## Al3 Au1 Hf3 Rh2 [No. 189]
GGA-PBEsol results
cell volume: 153.9 Å³
number of atoms in the cell: 9

## Gd2 O5 Si1 [No. 62]
r²SCAN results
unit cell volume: 412.2 Å³
number of atoms in the cell: 32
volume per atom: 12.88 Å³